Calculated properties

## zinc-blende CdTe in F-43m, (110) surface, 9.4 Å film
LDA results
remark: doubtful: it includes the strain energy of another functional's geometry
surface energy: 0.33 J m⁻²

## rutile (O2Ti), (101) surface, 5.0 Å thick layer
AM05 results
remark: doubtful: it includes the strain energy of another functional's geometry
surface energy: 0.93 J m⁻²
experiment: O2Ti (rutile, P42/mnm): mean surface energy 2.2 J/m² (anhydrous surface)

## Nd4N2Se3 in C2/m, (10-1) surface
r²SCAN results
surface energy: 0.76 J m⁻²

## (110) rock-salt AlN surface, 17.2 Å thick layer
LDA results
remark: doubtful: it includes the strain energy of another functional's geometry
surface energy: 3.80 J m⁻²